Simulation summary

r2SCAN+rVV10 gives C10H8Br2CdN2 (Pban) an exfoliation energy of 17.4 meV/Å², an exfoliation energy of 34 meV/atom, a layer ionisation energy of 5.48 eV and a layer electron affinity of 3.58 eV.
r2SCAN+D4 gives AlGeTe (R-3m) an exfoliation energy of 12.1 meV/Å² and an exfoliation energy without the dispersion term of 3 meV/Å².